First-principles data

Within PBE with spin-orbit coupling in second variation, Ti2Co4SnSi (R-3m) is found to have an orbital moment of the most magnetic atom in PBE of 0.032 μB.